According to r²SCAN, MnRu2Zn in P4/mmm has a calculated band gap of 0.0 eV.